First-principles data

Sn2Sb2Te4S (P-3m1) by r²SCANh => unit cell volume 282.3 Å³, number of formula units Z 1, volume per atom 31.37 Å³
Ta3Fe2Si (C2/m) by r2SCAN => unit cell volume (Z = 26) 2253 Å³, volume per atom 14.44 Å³
ZrTaN3 (R3c, No. 161) by r2SCAN => unit-cell volume (hexagonal axes) 363.6 Å³, number of atoms in the cell 30, volume per atom 12.12 Å³
Hf3Zr5C4S2O2 (Pm, No. 6) by SevenNet-l3i5 (machine-learned potential) => unit cell volume 225.6 Å³, number of formula units Z 1
LaNiGeH (P4/nmm, No. 129) by r2SCAN => unit-cell volume 131.9 Å³, number of atoms in the cell 8
CaSc2ZrO6 (R3, No. 146) by PBEsol => conventional cell volume (hexagonal axes) 369.6 Å³, number of atoms in the cell 30, volume per atom 12.32 Å³
TaMoC2 (P-3m1) by LDA => volume of the conventional unit cell 42.57 Å³, number of formula units Z 1
TaMn2B (Fm-3m, No. 225) by r2SCAN => unit cell volume (16 atoms) 180.5 Å³
NaLiCdSnS3Se (P1, No. 1) by HSE06 => volume of the unit cell 205.2 Å³, number of atoms in the cell 8
monteponite (cadmium monoxide) by PBE => volume of the conventional unit cell (Z = 4) 109.4 Å³
TlInSnTe4 (I-4, No. 82) by r²SCAN+rVV10 => volume of the unit cell 524.3 Å³, number of atoms in the cell 14
Na2ZnSiS2Se2 (Fmm2, No. 42) by PET-OMAD-S (machine-learned potential) => unit cell volume (32 atoms) 767.3 Å³
MgPb2S3 (Pmn21, No. 31) by PBEsol => volume of the unit cell (Z = 2) 286.6 Å³
ScAgHfS4 (Imma, No. 74) by PET-OMat-S (machine-learned potential) => unit-cell volume 619.0 Å³, number of formula units Z 4, volume per atom 22.11 Å³
Ta3Si (P42/n, No. 86) by r2SCAN => volume of the conventional unit cell 537.0 Å³, number of formula units Z 8
CdTa2O6 (P42/mnm) by HSE06 => cell volume V 223.8 Å³, number of atoms in the cell 18
ZrCl4 (zirconium chloride) (P2/c, No. 13) by LDA => unit-cell volume (Z = 2) 248.0 Å³
MgZn3O4 (Cmmm, No. 65) by PET-OMat-S (machine-learned potential) => cell volume 161.3 Å³, number of formula units Z 2
Mn3Bi (Cmcm, No. 63) by r2SCAN => unit-cell volume 306.9 Å³, number of formula units Z 4
MgAg4Sn (F-43m, No. 216) by MACE-MPA-0 (machine-learned potential) => unit-cell volume (Z = 4) 493.2 Å³, volume per atom 20.55 Å³
PdGeS2Se (C2/m, No. 12) by r²SCAN+rVV10 => volume of the conventional unit cell (20 atoms) 447.9 Å³, volume per atom 22.40 Å³
MgCo3Zn2 (C2/m) by r2SCAN => cell volume 964.1 Å³, number of atoms in the cell 72, volume per atom 13.39 Å³
CaTiSe2 (R-3m) by r2SCAN => cell volume (hexagonal axes) 269.4 Å³, number of formula units Z 3
La2Tl2I (P63/mmc) by r²SCAN+rVV10 => unit cell volume (10 atoms) 326.2 Å³